First-principles data

With r²SCAN, we obtain for B6 Hf2 Sc1 in P6/mmm, no. 191 an energy above hull of 0.0 meV/atom, a cohesive energy of 7.02 eV/atom, a states at Fermi level of 0.15 per eV per atom, an unenhanced Sommerfeld coefficient of 3.24 mJ/(mol K²), a density of 8.69 g/cm³ and a formation energy with spin-orbit coupling of -1.035 eV/atom. Calculations on Ag3 Mn1 Zn4 in P4/mmm, no. 123 with r²SCAN yield an energy above hull of 24 meV/atom, a cohesive energy of 2.26 eV/atom, a states at Fermi level of 0.30 per eV per atom, an unenhanced Sommerfeld coefficient of 5.68 mJ/(mol K²) and a density of 8.70 g/cm³. When Cu4 Si1 (phase not stated) is measured, the density is 7.53 g/cm³. With r²SCAN, we obtain for Cu4 Si1 in I4/m, no. 87 an energy above hull of 32 meV/atom, a cohesive energy of 4.10 eV/atom, a states at Fermi level of 0.25 per eV per atom, an unenhanced Sommerfeld coefficient of 2.90 mJ/(mol K²) and a density of 8.11 g/cm³. Calculations on C2 Sn1 Zn1 Zr4 in P-6m2, no. 187 with r²SCAN yield an energy above hull of 69 meV/atom, a cohesive energy of 6.08 eV/atom, a states at Fermi level of 0.48 per eV per atom, an unenhanced Sommerfeld coefficient of 9.04 mJ/(mol K²), a density of 6.76 g/cm³ and a formation energy with spin-orbit coupling of -0.739 eV/atom. With r²SCAN, we obtain for Nb2PdTe4 in C2/m an energy above hull of 46 meV/atom, a cohesive energy of 4.21 eV/atom, a states at Fermi level of 0.59 per eV per atom, an unenhanced Sommerfeld coefficient of 9.66 mJ/(mol K²), a density of 7.91 g/cm³ and a formation energy with spin-orbit coupling of -0.481 eV/atom. Calculations on Ca1 Fe1 Sc3 in Pm-3m, no. 221 with r²SCAN yield an energy above hull of 179 meV/atom, a cohesive energy of 3.64 eV/atom, a states at Fermi level of 0.74 per eV per atom, an unenhanced Sommerfeld coefficient of 8.70 mJ/(mol K²) and a density of 3.06 g/cm³. With r²SCAN, we obtain for Ag1 Ca6 In2 in P42/mnm, no. 136 an energy above hull of 15 meV/atom, a cohesive energy of 2.63 eV/atom, a states at Fermi level of 0.32 per eV per atom, an unenhanced Sommerfeld coefficient of 6.84 mJ/(mol K²) and a density of 3.39 g/cm³. With r²SCAN, we obtain for As2 Rh3 Y1 in C2/m, no. 12 an energy above hull of 1 meV/atom, a cohesive energy of 5.30 eV/atom, a states at Fermi level of 0.28 per eV per atom, an unenhanced Sommerfeld coefficient of 4.02 mJ/(mol K²) and a density of 9.08 g/cm³. With r²SCAN, we obtain for Nb5 Pd1 Ti6 in Immm, no. 71 an energy above hull of 73 meV/atom, a cohesive energy of 5.40 eV/atom, a states at Fermi level of 1.41 per eV per atom, an unenhanced Sommerfeld coefficient of 39.8 mJ/(mol K²) and a density of 6.97 g/cm³. With r²SCAN, we obtain for Co3 Fe2 Pt1 in P-1, no. 2 an energy above hull of 128 meV/atom, a cohesive energy of 4.95 eV/atom, a states at Fermi level of 0.63 per eV per atom, an unenhanced Sommerfeld coefficient of 8.88 mJ/(mol K²), a density of 11.02 g/cm³ and a formation energy with spin-orbit coupling of -0.083 eV/atom. With r²SCAN, we obtain for Ag4 As2 Mg1 in R-3m, no. 166 an energy above hull of 137 meV/atom, a cohesive energy of 2.77 eV/atom, a states at Fermi level of 0.09 per eV per atom, an unenhanced Sommerfeld coefficient of 1.54 mJ/(mol K²) and a density of 7.78 g/cm³. With r²SCAN, we obtain for Ba2RhAgIn6 in P-3m1 an energy above hull of 120 meV/atom, a cohesive energy of 3.09 eV/atom, a states at Fermi level of 0.56 per eV per atom, an unenhanced Sommerfeld coefficient of 13.1 mJ/(mol K²) and a density of 7.13 g/cm³. With r²SCAN, we obtain for Ga5 Mo1 in R-3c, no. 167 an energy above hull of 106 meV/atom, a cohesive energy of 3.34 eV/atom, a states at Fermi level of 0.21 per eV per atom, an unenhanced Sommerfeld coefficient of 3.00 mJ/(mol K²) and a density of 7.80 g/cm³. Calculations on MgRhPdGe in F-43m with r²SCAN yield an energy above hull of 104 meV/atom, a cohesive energy of 4.32 eV/atom, a states at Fermi level of 0.65 per eV per atom, an unenhanced Sommerfeld coefficient of 6.12 mJ/(mol K²) and a density of 8.78 g/cm³. Calculations on Sc2Zr in C2/c with r²SCAN yield an energy above hull of 18 meV/atom, a cohesive energy of 4.57 eV/atom, a states at Fermi level of 1.10 per eV per atom, an unenhanced Sommerfeld coefficient of 7.80 mJ/(mol K²) and a density of 4.15 g/cm³. With r²SCAN, we obtain for Ni1 Pd1 Pt1 Zn1 in I-4m2, no. 119 an energy above hull of 41 meV/atom, a cohesive energy of 4.31 eV/atom, a states at Fermi level of 0.74 per eV per atom, an unenhanced Sommerfeld coefficient of 6.96 mJ/(mol K²), a density of 13.05 g/cm³ and a formation energy with spin-orbit coupling of -0.324 eV/atom. Calculations on Ba2 Ga3 Mg1 in Cm, no. 8 with r²SCAN yield an energy above hull of 56 meV/atom, a cohesive energy of 2.80 eV/atom, a states at Fermi level of 0.55 per eV per atom, an unenhanced Sommerfeld coefficient of 7.80 mJ/(mol K²) and a density of 5.08 g/cm³. With r²SCAN, we obtain for B1 Mo4 Zr9 in P63/mmc, no. 194 an energy above hull of 35 meV/atom, a cohesive energy of 5.84 eV/atom, a states at Fermi level of 0.71 per eV per atom, an unenhanced Sommerfeld coefficient of 23.4 mJ/(mol K²) and a density of 7.30 g/cm³. Calculations on Ni2 Ru1 Sc6 in Immm, no. 71 with r²SCAN yield an energy above hull of 20 meV/atom, a cohesive energy of 4.79 eV/atom, a states at Fermi level of 0.78 per eV per atom, an unenhanced Sommerfeld coefficient of 16.56 mJ/(mol K²) and a density of 4.77 g/cm³. With r²SCAN, we obtain for Ga1 Sr2 Zn3 in Cm, no. 8 an energy above hull of 0.0 meV/atom, a cohesive energy of 2.14 eV/atom, a states at Fermi level of 0.44 per eV per atom, an unenhanced Sommerfeld coefficient of 6.18 mJ/(mol K²) and a density of 5.17 g/cm³. Calculations on SrLa3Au2 in Pmc21 with r²SCAN yield an energy above hull of 27 meV/atom, a cohesive energy of 4.00 eV/atom, a states at Fermi level of 1.09 per eV per atom, an unenhanced Sommerfeld coefficient of 15.36 mJ/(mol K²), a density of 7.93 g/cm³ and a formation energy with spin-orbit coupling of -0.623 eV/atom. With r²SCAN+U+rVV10, we obtain for Ag1 Br8 Cu2 K3 in P-3m1, no. 164 an energy above hull of 67 meV/atom, a states at Fermi level of 0.30 per eV per atom, an unenhanced Sommerfeld coefficient of 9.8 mJ/(mol K²) and a density of 3.90 g/cm³. With r²SCAN, we obtain for Co2 Pt8 V1 in C2/m, no. 12 an energy above hull of 45 meV/atom, a cohesive energy of 5.66 eV/atom, a states at Fermi level of 0.91 per eV per atom, an unenhanced Sommerfeld coefficient of 23.5 mJ/(mol K²), a density of 18.06 g/cm³ and a formation energy with spin-orbit coupling of -0.235 eV/atom. Calculations on Al1 Ba2 Si2 Sr1 in Ibam, no. 72 with r²SCAN yield an energy above hull of 101 meV/atom, a cohesive energy of 3.51 eV/atom, a states at Fermi level of 0.36 per eV per atom, an unenhanced Sommerfeld coefficient of 5.04 mJ/(mol K²) and a density of 3.78 g/cm³. Calculations on Ag1 In2 Mg1 Sr1 in Imm2, no. 44 with r²SCAN yield an energy above hull of 74 meV/atom, a cohesive energy of 2.62 eV/atom, a states at Fermi level of 0.49 per eV per atom, an unenhanced Sommerfeld coefficient of 5.80 mJ/(mol K²) and a density of 5.66 g/cm³. With r²SCAN, we obtain for Al1 B2 Ru5 Ta2 in P4/mbm, no. 127 an energy above hull of 0.0 meV/atom, a cohesive energy of 6.99 eV/atom, a states at Fermi level of 0.38 per eV per atom, an unenhanced Sommerfeld coefficient of 8.9 mJ/(mol K²), a density of 11.98 g/cm³ and a formation energy with spin-orbit coupling of -0.656 eV/atom. With r²SCAN, we obtain for In1 Ti2 Zr1 in P4/mmm, no. 123 an energy above hull of 14 meV/atom, a cohesive energy of 4.58 eV/atom, a states at Fermi level of 0.70 per eV per atom, an unenhanced Sommerfeld coefficient of 6.64 mJ/(mol K²) and a density of 6.32 g/cm³. With r²SCAN, we obtain for Hg2 In1 Li2 in P4/mbm, no. 127 an energy above hull of 9 meV/atom, a cohesive energy of 1.61 eV/atom, a states at Fermi level of 0.32 per eV per atom, an unenhanced Sommerfeld coefficient of 3.75 mJ/(mol K²), a density of 8.80 g/cm³ and a formation energy with spin-orbit coupling of -0.350 eV/atom. With r²SCAN+rVV10, we obtain for TlSn2Te3 in Immm an energy above hull of 21 meV/atom, a cohesive energy of 3.08 eV/atom, a states at Fermi level of 0.48 per eV per atom, an unenhanced Sommerfeld coefficient of 6.84 mJ/(mol K²), a density of 7.17 g/cm³ and a formation energy with spin-orbit coupling of -0.264 eV/atom. Calculations on Ga3 Rh1 Si2 Y3 in P-62m, no. 189 with r²SCAN yield an energy above hull of 66 meV/atom, a cohesive energy of 4.81 eV/atom, a states at Fermi level of 0.22 per eV per atom, an unenhanced Sommerfeld coefficient of 4.68 mJ/(mol K²) and a density of 6.14 g/cm³. With r²SCAN, we obtain for Cl2 Cu2 Se1 in C2/c, no. 15 an energy above hull of 34 meV/atom, a cohesive energy of 3.08 eV/atom, a states at Fermi level of 0.51 per eV per atom, an unenhanced Sommerfeld coefficient of 6.00 mJ/(mol K²) and a density of 4.75 g/cm³. With r²SCAN, we obtain for Ca6Ge5N2 in Pmmn an energy above hull of 10 meV/atom, a cohesive energy of 4.02 eV/atom, a states at Fermi level of 0.11 per eV per atom, an unenhanced Sommerfeld coefficient of 3.4 mJ/(mol K²) and a density of 3.73 g/cm³.